Within r2SCAN+D4, tellurium(IV) oxide [Pnma] is found to have a net magnetic moment of 0.00 μB per formula unit.

Cs<sub>2</sub>NiCl<sub>5</sub> [P4/mmm] was studied in r²SCAN, where its net magnetic moment equals 0.00 μB per formula unit.

Within LDA, Sc<sub>2</sub>ZrTiCo<sub>4</sub> [P4/mmm] (remark: another spin order may be lower) is found to have a net magnetic moment of 1.61 μB per formula unit.

Within r²SCAN, Sc<sub>2</sub>Hf<sub>3</sub>N<sub>4</sub> [C2/m] is found to have a net magnetic moment of 0.00 μB per formula unit.

YTcSi [P4/nmm] was studied in r²SCAN, where its net magnetic moment equals 0.20 μB per formula unit.

Within r2SCAN+rVV10, Ir<sub>5</sub>Sb<sub>3</sub>Te<sub>5</sub>Se<sub>2</sub> [Cm] is found to have a net magnetic moment of 0.00 μB per formula unit.

Within r2SCAN+U, Mg<sub>2</sub>FePtO<sub>6</sub> [R3] is found to have a net magnetic moment of 4.0 μB per formula unit.

FeCu<sub>3</sub> [Cmcm] was studied in GGA-PBEsol, where its net magnetic moment equals 0.00 μB per formula unit.

TiCo<sub>2</sub>As<sub>12</sub> [C2/c] was studied in GGA-PBE, where its net magnetic moment equals 0.00 μB per formula unit.

YFeIn [C2/m] was studied in r²SCAN (remark: other calculations of this phase find no net moment), where its net magnetic moment equals 1.18 μB per formula unit.

Within r2SCAN+rVV10, CsLi<sub>4</sub>AlAs<sub>2</sub>S [Cmce] is found to have a net magnetic moment of 0.00 μB per formula unit.

cupric molybdate-III was studied in r²SCAN, where its net magnetic moment equals 0.00 μB per formula unit.